Calculated properties

CsK₂OCl (P4/mbm) | LDA (VWN) | computed minimum vertical band gap 0.522 eV
LuRu2Sn (Fm-3m) | r2SCAN | bulk elastic modulus 171 GPa
CsScTe₂ (R3̄m) | r2SCAN+rVV10 | mean linear thermal expansion coefficient at 300 K within the full quasi-harmonic approximation (r2SCAN) 16.3 ×10⁻⁶ K⁻¹ | degree of cancellation of the positive thermal expansivity contribution by negative-γ phonon modes at T = 300 K (r2SCAN meta-GGA) 0.00 %
Sr3Rh8B6 (Fmmm), holes | r2SCAN + spin-orbit coupling (remark: The undoped crystal's own electrons and holes change the coefficient by 10 μV/K or more up to 10²¹ per cm³ at 300 K, up to 10²¹ at 600 K and up to 10²¹ at 900 K, and the second set's often at heavier doping and lower temperature too. Those values, of which some even have their sign reversed, hang on the overlap, and on giving electrons and holes the same relaxation time. r2SCAN can close a real gap. HSE06 gives these bands no gap) | peak thermoelectric power factor per relaxation time at 300 K 0.10 ×10¹⁰ W/(m K² s) | peak thermoelectric power factor per relaxation time at 600 K 0.11 ×10¹⁰ W/(m K² s) | peak thermoelectric power factor per relaxation time at 900 K 0.11 ×10¹⁰ W/(m K² s)
Ra₃Sb₂S₈ (P3̄m1) | r2SCAN + spin-orbit coupling | VB spin splitting 0.00 meV | k-linear spin-splitting coefficient of the valence band 0.00 eV Å | spin splitting ΔCB 0.00 meV | spin-splitting parameter α of the conduction band 0.00 eV Å
ordered RuPdSb₀.₂₅As₀.₇₅ (P4̄3m) | optB86b-vdW | mean atomic volume 17 Å³ per atom
Sc₂NiIrGa₄ (Amm2) | r2SCAN | R(450 nm) 46 % | R(550 nm) 51 % | R(633 nm) 54 % | R(650 nm) 54 %
β-La2WO6 (P212121), La vacancy, site 4a at 0.24 0.05 0.17 | r2SCAN with HSE06 band edges (remark: further charges may be stable) | zero-phonon line for electron capture in charge state 0 3.13 eV | relaxation energy for electron capture in charge state 0 1.83 eV | photoluminescence peak energy for radiative recombination of a conduction-band electron with the defect in charge state 0 1.31 eV | photoluminescence linewidth at 300 K for recombination of a conduction-band electron with the defect in charge state 0 0.87 eV
C₁₀H₁₃NO₆ (P1) | r2SCAN+rVV10 | m*h (3° off [110]) 4.5 m₀ | m*h (10° off [11̄0]) 6.3 m₀
Li₄Sc₃Zr₇Co₈Cu₃Sn₆Sb₄ (Cm) | r2SCAN | net spin moment 0.0 μB per atom
Sc2Rh5SiB2 (P4/mbm) | r2SCAN | shear elastic modulus 109 GPa | modulus of elasticity in tension 281 GPa | Poisson's ratio 0.29 | theoretical density 8.44 g/cm3 | modulus of hydrostatic compression 226 GPa | universal anisotropy index A^U 0.09
GeSi₁₀C (P3m1), (0001) biaxial strain, ε∥ = -3%, ε⊥ = 0 | MACE-MPA-0 (machine-learned potential) | minimum optical phonon frequency ω_min at the Γ point (imaginary modes negative) 56.04 cm⁻¹